First-principles data

[EAM (force field)] NiAg2Cu4 (space group R3m): unit-cell volume (hexagonal axes, 21 atoms) = 285.8 Å³
[HSE] monoclinic MgBe₂SeS₂ (space group Cc): unit-cell volume (24 atoms) = 426.1 Å³
[r2SCAN+U] tetragonal Ca₂CoSi₂O₇ (space group P-42₁m): unit-cell volume (Z = 2) = 307.0 Å³, volume per atom = 12.79 Å³
[r2SCAN+rVV10] orthorhombic C₄H₅NO₃ (space group P2₁2₁2₁): unit-cell volume (52 atoms) = 460.7 Å³, volume per atom = 8.860 Å³
[GGA-PBEsol] orthorhombic YNiS₃ (yttrium nickel sulfide) (space group Pnma): unit-cell volume (20 atoms) = 336.5 Å³
[r²SCAN] monoclinic intermetallic Fe₂Pt₈Al (space group C2/m): unit-cell volume (22 atoms) = 323.4 Å³, volume per atom = 14.70 Å³
[r²SCAN] monoclinic Pd₃Pt₃Si₈ (palladium platinum silicide) (space group P2/m): unit-cell volume (14 atoms) = 222.0 Å³
[HSEsol] hexagonal NaBeAs (sodium beryllium arsenide) (space group P6₃/mmc): unit-cell volume = 110.3 Å³, number of formula units Z = 2